First-principles data

Formula & Space group & System & Theory & Remark & Result \\
\hline
Li6UO6 & R-3 & - & B1WC & - & theoretical band gap 3.97 eV \\
Ga2ZrI6 & R-3 & - & r2SCAN+rVV10 shifted to the HSE06 gap & - & refractive index at 589 nm (across c) 3.39; refractive index at 589 nm (along c) 2.60 \\
AuPtTaMg & I$\bar{4}$m2 & - & PBEsol & - & volume 16.4 Å³/atom \\
La8Pd4O21 & P63cm & - & r2SCAN & - & states at the Fermi level 0.58 per eV per atom \\
Be4TeO7 & F-43m & - & r2SCAN & - & formation energy -2.36 eV/atom \\
ordered Mg$_{0.5}$Zn$_{0.5}$O & P4/nmm & - & r2SCAN & - & volume 9.5 Å³/atom \\
AgErSi & P$\bar{6}$2m & conduction electrons & r2SCAN + SOC & The undoped crystal's own electrons and holes change the coefficient by 10 μV/K or more up to 10²⁰ per cm³ at 300 K, up to 10²¹ at 600 K and up to 10²¹ at 900 K, and the second set's often at heavier doping and lower temperature too. Those values hang on the overlap, and on giving electrons and holes the same relaxation time. r2SCAN can close a real gap. In the DFT code and without spin-orbit coupling, HSE06 gives these bands no gap & Seebeck coefficient at 300 K (doping 1e+18 per cm³) -16 μV/K; Seebeck coefficient at 300 K (doping 1e+19 per cm³) -16 μV/K; Seebeck coefficient at 300 K (doping 1e+20 per cm³) -17 μV/K; Seebeck coefficient at 300 K (doping 1e+21 per cm³) -12 μV/K \\
H4Hg2N2BrCl & Pmm2 & +1.2% biaxial strain in the (001) plane & HSE06 & - & theoretical band gap 3.45 eV \\
a-Sb$_6$Se$_{94}$ (at.%) & - & - & r2SCAN+rVV10 & a learned potential made the glass; this method failed its lab check; its conductivities tend to be low & Allen-Feldman thermal conductivity (600 K) 0.136 W/(m K) \\
NbInS$_2$ & P$\bar{6}$m2 & - & r2SCAN & - & superconducting gap 0.37 meV; gap spread 100 %; London penetration depth 82 nm; coherence length 140 nm; Sommerfeld coefficient with phonon enhancement 6.9 mJ/(K² mol of formula units); states of both spins at Fermi level 0.43 per eV per atom \\
Si$_3$C & R3m & at p = 2.5 GPa & GFN1-xTB (tight binding) & - & volume 15.9 Å³/atom \\
C₃H₈CaNO₇P & #4 & CB electrons & r2SCAN + SOC & - & Seebeck coefficient at 900 K (doping 1e+18 per cm³) -752 μV/K; Seebeck coefficient at 900 K (doping 1e+19 per cm³) -553 μV/K; Seebeck coefficient at 900 K (doping 1e+20 per cm³) -355 μV/K; Seebeck coefficient at 900 K (doping 1e+21 per cm³) -154 μV/K \\
TaCs₃Se₄ & Pnma, no. 62 & - & r2SCAN+rVV10 & - & electrons per atom (filled shells, Cs 5p) 6.0; band centre from the valence band top (filled shells, Cs 5p) -7.68 eV; electrons per atom (filled shells, Ta 5d) 3.7; electrons per atom (filled shells, Se 4p) 4.8; band centre from the valence band top (filled shells, Se 4p) -1.23 eV \\
erbium dihydride/zinc oxide (10$\bar{1}$0) metal-semiconductor junction & - & - & r2SCAN with HSE06 band edges & this method failed its lab check; 4f levels left out & hole barrier 2.55 eV \\
In$_3$Pd$_2$Ni & P$\bar{3}$m1 & using the Pd$_2$PtIn$_3$ cell parameters & HSE06 & - & density of states within about 0.2 eV of the Fermi level 0.273 states/eV per atom \\
SrCaSb & I4/mmm & - & r2SCAN + SOC & The undoped crystal's own electrons and holes change the coefficient by 10 μV/K or more up to 10¹⁸ per cm³ at 300 K, up to 10²⁰ at 600 K and up to 10²¹ at 900 K, and the second set's often at heavier doping and lower temperature too. Those values, of which some even have their sign reversed, hang on the gap, and on giving electrons and holes the same relaxation time. r2SCAN usually makes a gap too narrow & undoped Seebeck coefficient (a, 300 K) -373 μV/K; undoped Seebeck coefficient (a, 600 K) -233 μV/K; undoped Seebeck coefficient (a, 900 K) -195 μV/K; undoped Seebeck coefficient (c, 300 K) -288 μV/K; undoped Seebeck coefficient (c, 600 K) -234 μV/K; undoped Seebeck coefficient (c, 900 K) -216 μV/K \\